At the MACE-MPA-0 (machine-learned potential) level, Ag2AuCu5 in Immm shows a formation energy per atom of 0.05 eV/atom.